First-principles data

With r²SCAN, we obtain for Li2ZnGeO4 (space group Pmn21) a P_sp of 90.7 μC/cm², a switching energy barrier ΔE (upper limit) of 91.7 meV atom⁻¹, a polar well depth ΔE per atom (upper bound) of 91.7 meV atom⁻¹, an ideal polarisation reversal field (upper limit) of 37.2 MV/cm and an E_nonpolar − E_polar of 91.7 meV atom⁻¹.

With r²SCAN, we obtain for orthorhombic Gd₇LuO₁₂ (space group No. 24) (at T = 600 K) an ω at 50% κ_ph accumulation of 46 1/cm and an ω at 90% κ_ph accumulation of 106 1/cm.

Calculations on a neutral P-site vacancy (site 1 of 3) in rhombohedral ordered InP₀.₃₇₅As₀.₆₂₅ (space group No. 160) (48-atom cell, chemical potentials of the pure elements) with r²SCAN yield a formation energy of 2.79 eV.

With HSE06, we obtain for P at a substitutional site paired with the vacancy in Si (remark: the host may rearrange around v_Si(-2)) a binding energy of the complex for P_Si• + V_Si′′ ⇌ (P_Si-V_Si)′ (energy released on pairing) of 1.47 eV.

Calculations on PdPtZn (space group Cm) with r²SCAN yield an optical dielectric constant (real part, 633 nm) of -8.7 and an imaginary relative permittivity (2nk) at 633 nm of 19.

Calculations on InSi5 (space group P4/mmm) (on the lattice of InAl5) with r²SCAN yield a ρ_0 × λ (∥ c) of 11.22 10⁻¹⁶ Ω m².

With r²SCAN, we obtain for orthorhombic La₂Pt₃Zn (space group No. 69) an absorptive part of the interband relative permittivity at 3 eV of 16 and an absorptive part of the interband relative permittivity at 5 eV of 6.8.

With HSE06, we obtain for NdP3O9·3H2O (space group P-6) (remark: 4f levels left out) a calculated smallest valence-to-conduction band separation at the same k-point of 7.65 eV.

With r²SCAN+rVV10, we obtain for triclinic C₃₂H₃₀Ag₂N₄O₈ (space group No. 2) a calculated E_g of 1.63 eV.

Calculations on rhombohedral Bi₂CuUS₆ (space group No. 146) with r²SCAN+rVV10 shifted to the HSE06 gap yield a calculated onset energy in excess of the band gap E_g of 0.24 eV, a photon energy at which the direct absorption coefficient reaches 10 μm⁻¹ of 2.24 eV, a direct absorption coefficient at 589 nm of 0.00 per μm and a theoretical maximum power conversion efficiency of a 0.5 μm thick solar cell from direct absorption of 16.9 %.

Calculations on orthorhombic Bi₂InTaO₇ (space group No. 74) with r²SCAN yield a mean Bader charge on bismuth atoms of 2.01 e, a mean Bader charge on indium atoms of 1.99 e, a mean Bader charge on tantalum atoms of 3.05 e and a mean Bader charge on oxygen atoms of -1.29 e.

With HSE06, we obtain for tetragonal Sr₂ZnTe₂F₂ (space group No. 115) a calculated smallest valence-to-conduction band separation at the same k-point of 2.70 eV, a calculated band gap with SOC of 2.43 eV and a calculated smallest same-k valence-to-conduction gap with SOC of 2.43 eV.